{"formula": "Ca2FeMo3O12", "sg": "I41/a", "xc": "r2SCAN+U", "unit cell volume [Å³]": 886.3, "number of atoms in the cell": 72, "volume per atom [Å³]": 12.31}
{"formula": "Cs3Ta2As4O12Cl", "sg": "P-3", "xc": "r2SCAN", "volume of the unit cell [Å³]": 458.0, "number of formula units Z": 1, "volume per atom [Å³]": 20.82}
{"formula": "Ag4Zn7BeIn4Te16", "sg": "I-4", "xc": "HSEsol", "unit cell volume [Å³]": 1910, "number of formula units Z": 2}
{"formula": "AlB2As2Sb", "sg": "P3m1", "xc": "HISS", "volume of the conventional unit cell [Å³]": 107.3, "number of atoms in the cell": 6}
{"formula": "Mg4Pd5Sn6", "sg": "R3m", "xc": "r2SCAN", "conventional cell volume (hexagonal axes, 45 atoms) [Å³]": 951.7}
{"formula": "Ba2BiPO2Te3", "sg": "Cm", "xc": "PBEsol", "conventional cell volume [Å³]": 492.5, "number of formula units Z": 2}
{"formula": "SrIn4", "sg": "I4/mmm", "xc": "PBE", "volume of the unit cell (Z = 2) [Å³]": 304.0, "volume per atom [Å³]": 30.40}
{"formula": "BaFe4Cu5Sn4", "sg": "I4/mcm", "xc": "PBE", "unit cell volume [Å³]": 963.2, "number of atoms in the cell": 56, "volume per atom [Å³]": 17.20}
{"formula": "Ba4Ir2O9", "sg": "P-3m1", "xc": "r2SCAN", "cell volume V [Å³]": 238.7, "number of atoms in the cell": 15}
{"formula": "LiMgSc8Ag2Zn4", "sg": "P2/m", "xc": "r2SCAN", "unit cell volume (16 atoms) [Å³]": 314.5}
{"formula": "Sc2CuPd", "sg": "Fm-3m", "xc": "PBEsol", "unit cell volume [Å³]": 272.7, "number of atoms in the cell": 16}
{"formula": "BaIn2", "sg": "Imma", "xc": "r2SCAN+SOC", "conventional cell volume [Å³]": 390.6, "number of atoms in the cell": 12}
{"formula": "Nb4Ir5Zn", "sg": "P4/mmm", "xc": "MACE-MPA-0 (machine-learned potential)", "unit cell volume (10 atoms) [Å³]": 158.1}
{"formula": "MnP-type platinum monogermanide", "xc": "vdW-DF-cx", "volume of the conventional unit cell (Z = 4) [Å³]": 130.2}
{"formula": "CaMoAsO6", "sg": "P312", "xc": "vdW-DF2", "remark": "doubtful", "conventional cell volume (Z = 1) [Å³]": 122.6}
{"formula": "Y3PtZn2", "sg": "P-3m1", "xc": "r2SCAN+D3(BJ)-ATM", "unit cell volume (6 atoms) [Å³]": 130.1}